DFT results

a-Zn0.49Si0.3In0.21O1.41 by r²SCAN+rVV10 (remark: a learned potential made the glass; this method failed its lab check; its conductivities tend to be low) => Allen–Feldman thermal conductivity κ_AF at T = 100 K 0.395 W/m-K, Allen–Feldman thermal conductivity κ_AF at T = 150 K 0.500 W/m-K, Allen–Feldman thermal conductivity κ_AF at T = 200 K 0.568 W/m-K, Allen–Feldman thermal conductivity κ_AF at T = 250 K 0.615 W/m-K, Allen–Feldman thermal conductivity κ_AF at T = 400 K 0.692 W/m-K, Allen–Feldman thermal conductivity κ_AF at T = 500 K 0.718 W/m-K